Calculated properties

At the PBE+D3(BJ) level, GaTaTe$_{4}$ in P2/m shows a conventional cell volume of 163.0 Å³ and a number of formula units Z of 1. At the r²SCAN level, Nb2Mo2VCr3C4 in I4mm shows a conventional cell volume of 272.5 Å³, a number of formula units Z of 2 and a volume per atom of 11.36 Å³. According to HSE06, AgGaSe$_{2}$ in R-3m has a conventional cell volume (hexagonal axes, 12 atoms) of 245.4 Å³ and a volume per atom of 20.45 Å³. According to r²SCAN, Ga$_{2}$Mg$_{6}$N in Fm-3m has a conventional cell volume (36 atoms) of 630.9 Å³. At the PET-OMat-S (machine-learned potential) level, MgYNi2Si2 in P-3m1 shows a conventional cell volume of 94.59 Å³ and a number of atoms in the cell of 6. At the LDA level, HfIr$_{3}$ in Pm-3m shows a conventional cell volume (Z = 1) of 59.58 Å³. According to EAM (force field), Pt3AgCu4 in Pmm2 has a conventional cell volume of 105.9 Å³ and a number of formula units Z of 1. At the HSE06 level, MoNbSi$_{4}$ in P4/mmm shows a conventional cell volume (Z = 1) of 83.14 Å³. According to LDA, Ba$_{3}$OSi in Pm-3m has a conventional cell volume of 145.9 Å³ and a number of formula units Z of 1. At the GGA-PBEsol level, ordered LaZn$_{0.5}$Cd$_{1.5}$ in P-6m2 shows a conventional cell volume (6 atoms) of 146.3 Å³ and a volume per atom of 24.38 Å³. According to GGA-PBEsol, NpB12 in Fm-3m has a conventional cell volume (Z = 4) of 407.4 Å³ and a volume per atom of 7.834 Å³. According to r²SCAN, Ge2Te3 in C2/m has a conventional cell volume (Z = 4) of 778.6 Å³. At the GGA-PBE level, CsCl-type InRh in Pm-3m shows a conventional cell volume (2 atoms) of 34.32 Å³ and a volume per atom of 17.16 Å³. At the r²SCAN level, FLi in P4/mmm shows a conventional cell volume (78 atoms) of 984.4 Å³ and a volume per atom of 12.62 Å³. According to r²SCAN, Cs$_{2}$RbCmF$_{6}$ in Fm-3m has a conventional cell volume (40 atoms) of 952.0 Å³. At the r²SCAN level, Au$_{2}$Cu in I4/mmm shows a conventional cell volume of 93.42 Å³ and a number of formula units Z of 2. At the r²SCAN level, LaCuO3 in R-3c shows a conventional cell volume (hexagonal axes) of 343.6 Å³, a number of atoms in the cell of 30 and a volume per atom of 11.45 Å³. At the WC level, rock-salt AsY in Fm-3m shows a conventional cell volume of 190.5 Å³ and a number of formula units Z of 4. According to r²SCAN, Cd$_{2}$GaN$_{4}$P in Pmn2$_{1}$ has a conventional cell volume of 197.1 Å³ and a number of formula units Z of 2. According to r2SCAN-L, In$_{5}$N$_{4}$P in R3m has a conventional cell volume (hexagonal axes) of 526.8 Å³, a number of atoms in the cell of 30 and a volume per atom of 17.56 Å³. At the r²SCAN level, B$_{4}$Mn$_{4}$Y in P2/c shows a conventional cell volume (18 atoms) of 198.0 Å³. According to r2SCAN+U+rVV10, BaNiO2 in Cmcm, No. 63 has a conventional cell volume (Z = 4) of 247.2 Å³ and a volume per atom of 15.45 Å³. According to GGA-PBEsol, MgLu2S4 in I-42d has a conventional cell volume of 519.0 Å³, a number of atoms in the cell of 28 and a volume per atom of 18.54 Å³. According to GGA-PBEsol, C$_{2}$Hf$_{3}$ in P6$_{3}$/mmc has a conventional cell volume of 149.2 Å³, a number of atoms in the cell of 10 and a volume per atom of 14.92 Å³. At the HSE06+D3 level, ordered GaTe$_{0.25}$Se$_{0.25}$S$_{0.5}$ in P1 shows a conventional cell volume of 398.5 Å³ and a number of atoms in the cell of 16. At the PET-OMat-S (machine-learned potential) level, GePtRuSi in P2$_{1}$ shows a conventional cell volume of 115.1 Å³ and a number of atoms in the cell of 8. At the r2SCAN+rVV10 level, S$_{3}$TlU in R-3 shows a conventional cell volume (hexagonal axes) of 877.2 Å³ and a number of formula units Z of 6. According to r2SCAN+rVV10, BiTe$_{3}$Y in R3m has a conventional cell volume (hexagonal axes, Z = 3) of 517.6 Å³. At the r²SCAN level, MgV4AlC2 in P-6m2 shows a conventional cell volume (8 atoms) of 100.1 Å³ and a volume per atom of 12.51 Å³. According to CHGNet 0.3.0 (machine-learned potential), Heusler Ni2MnSn in Fm-3m has a conventional cell volume (Z = 4) of 219.9 Å³. According to GGA-PBEsol, AgCu$_{3}$ in Imma has a conventional cell volume (16 atoms) of 203.4 Å³ and a volume per atom of 12.71 Å³. At the MS0 level, SrFe2Se6 in P-31m (remark: doubtful) shows a conventional cell volume of 214.9 Å³ and a number of formula units Z of 1.